Simulation summary

* tetragonal SmRu$_{2}$P$_{2}$ (I4/mmm, no. 139): r2SCAN NN Ru–P separation 2.34 Å, NN Sm–P separation 3.13 Å
* tetragonal Ag$_{2}$CdGeTe$_{4}$ (I-42m, no. 121): r²SCAN+rVV10 NN Ge–Te separation 2.62 Å, NN Ag–Te separation 2.75 Å, NN Cd–Te separation 2.86 Å
* orthorhombic CrCoB (Pnma, no. 62): r2SCAN NN Co–B separation 2.01 Å, NN Cr–B separation 2.31 Å
* orthorhombic Sc$_{6}$FeCu$_{5}$ (Immm, no. 71): r2SCAN NN Sc–Cu separation 2.75 Å, NN Sc–Fe separation 2.75 Å
* hexagonal Y$_{6}$NiGa$_{2}$ (P-62m, no. 189): r2SCAN NN Y–Ni separation 2.79 Å, NN Y–Ga separation 3.18 Å
* orthorhombic LaPbH (Cmcm, no. 63): r2SCAN NN La–H separation 2.52 Å, Pb–Pb nearest-neighbor distance 2.98 Å
* triclinic C$_{20}$H$_{10}$ClN$_{5}$OS (P-1, no. 2): r²SCAN+rVV10 NN C–Cl separation 1.74 Å
* Cr4RhPd (F-43m): r2SCAN Cr–Cr nearest-neighbor distance 2.43 Å, NN Cr–Pd separation 2.86 Å, NN Cr–Rh separation 2.86 Å
* tetragonal Ba$_{2}$MnF$_{6}$ (I4/mmm, no. 139): r²SCAN+U NN Mn–F separation 2.05 Å, NN Ba–F separation 2.60 Å
* HfAg2Zn3 (P6/mmm): r2SCAN Zn–Zn nearest-neighbor distance 2.55 Å, NN Ag–Zn separation 2.65 Å, NN Hf–Ag separation 2.95 Å
* MnPd8Bi2 (Immm): r2SCAN Pd–Pd nearest-neighbor distance 2.74 Å, NN Mn–Pd separation 2.77 Å, NN Pd–Bi separation 2.78 Å
* Y3O4Cl (Cmcm): r2SCAN NN Y–O separation 2.15 Å, NN Y–Cl separation 3.13 Å
* monoclinic AgCd$_{2}$GaSe$_{2}$S$_{2}$ (Cm, no. 8): r²SCAN+rVV10 NN Ga–S separation 2.24 Å, NN Ga–Se separation 2.42 Å, NN Cd–S separation 2.52 Å, NN Cd–Se separation 2.54 Å, NN Ag–S separation 2.55 Å
* rhombohedral PbNb$_{2}$O$_{6}$ (lead metaniobate) (R3, no. 146): r2SCAN NN Nb–O separation 1.82 Å, NN Pb–O separation 2.30 Å
* GdInSe2 (R-3m): r²SCAN+rVV10 NN Gd–Se separation 2.89 Å, NN In–Se separation 3.26 Å
* tetragonal MnCo$_{5}$Zn$_{2}$ (I4/mmm, no. 139): r2SCAN Co–Co nearest-neighbor distance 2.44 Å, NN Mn–Co separation 2.44 Å, NN Co–Zn separation 2.51 Å
* Eu4Ge4O11 (Cmm2): r2SCAN NN Ge–O separation 1.85 Å, NN Eu–O separation 2.47 Å
* orthorhombic ordered CsI$_{0.25}$Br$_{0.75}$ (Cmmm, no. 65): r²SCAN+rVV10 NN Cs–Br separation 3.58 Å, NN Cs–I separation 3.76 Å
* CuMnSbO6 (P42nm): r²SCAN+U NN Mn–O separation 1.88 Å, NN Cu–O separation 1.96 Å, NN Sb–O separation 1.97 Å
* C14H18BrF2NO3 (P21): r²SCAN+rVV10 NN H–N separation 1.02 Å, NN C–H separation 1.08 Å, NN C–O separation 1.23 Å, NN C–F separation 1.34 Å, C–C nearest-neighbor distance 1.38 Å, NN C–Br separation 1.89 Å
* hexagonal BaAuAs (P-6m2, no. 187): r²SCAN+rVV10 NN Au–As separation 2.61 Å, NN Ba–As separation 3.47 Å
* LaBi2O4I (P4/mmm): r2SCAN NN Bi–O separation 2.26 Å, NN La–O separation 2.51 Å, NN Bi–I separation 3.68 Å
* rhombohedral Sr$_{3}$CdRhO$_{6}$ (R-3c, no. 167): r2SCAN NN Rh–O separation 2.02 Å, NN Cd–O separation 2.33 Å, NN Sr–O separation 2.54 Å
* K3Nd3P4S16 (C2/c): r²SCAN+rVV10 NN P–S separation 2.02 Å, NN Nd–S separation 2.84 Å, NN K–S separation 3.17 Å